{"compound": "2H graphite (C)", "method": "GFN1-xTB (tight binding)", "unit cell volume (4 atoms) [Å³]": 34.18, "volume per atom [Å³]": 8.545}
{"compound": "InO6Pb2Sb", "space_group": "No. 123", "method": "PBE", "conventional cell volume [Å³]": 146.8, "number of formula units Z": 1}
{"compound": "Ti6Ni7Al16", "space_group": "Fm-3m", "method": "r2SCAN", "cell volume [Å³]": 1616, "number of atoms in the cell": 116}
{"compound": "Ga3PtSm", "space_group": "No. 119", "method": "PBEsol", "remark": "not the ground state", "volume of the unit cell (10 atoms) [Å³]": 185.8}
{"compound": "Cl4I2Na2Sn", "space_group": "No. 139", "method": "PBEsol", "unit-cell volume [Å³]": 543.2, "number of formula units Z": 2, "volume per atom [Å³]": 30.18}
{"compound": "IPd4PtZn", "space_group": "No. 123", "method": "r2SCAN", "cell volume V [Å³]": 122.2, "number of formula units Z": 1}
{"compound": "Ca2Cu6P5", "space_group": "No. 139", "method": "r2SCAN+rVV10", "unit cell volume (26 atoms) [Å³]": 384.8}
{"compound": "CoGe2Tm2", "space_group": "No. 12", "method": "r2SCAN", "volume of the unit cell [Å³]": 375.8, "number of atoms in the cell": 20, "volume per atom [Å³]": 18.79}